First-principles data

## Na2SnS3 (space group C2/m, no. 12)
DFT (r2SCAN) results
bulk modulus B_0: 44 GPa

## NbVIr6 (space group P-6m2, no. 187)
DFT (r2SCAN) results
bulk modulus B_0: 342 GPa

## La3Co7Pd2 (space group R-3m, no. 166)
DFT-PBEsol results
bulk modulus B_0: 125 GPa

## Hf6Rh7Al16 (space group Fm-3m)
DFT (r2SCAN) results
bulk modulus B_0: 158 GPa

## Co4Al3Ge (space group Im-3m, no. 229)
DFT (r2SCAN) results
bulk modulus B_0: 189 GPa

## Cu2GeSe2Te (space group Imm2, no. 44)
PET-MAD-S 1.6 (machine-learned potential) results
bulk modulus B_0: 60 GPa

## Ba2InSnO6 (space group Fm-3m, no. 225)
DFT (r2SCAN) results
bulk modulus B_0: 129 GPa

## LiNiBi (space group Pnma, no. 62)
r²SCAN+rVV10 results
bulk modulus B_0: 56 GPa

## CrZn6 (space group Fm-3m)
DFT (r2SCAN) results
bulk modulus B_0: 84 GPa

## MnRh6Cu (space group P4/mmm, no. 123)
DFT (r2SCAN) results
bulk modulus B_0: 230 GPa

## IrCdBi (space group F-43m, no. 216)
r²SCAN+rVV10 results
bulk modulus B_0: 114 GPa

## Pb2BiI (space group R-3m, no. 166)
MACE-MPA-0 (machine-learned potential) results
bulk modulus B_0: 29 GPa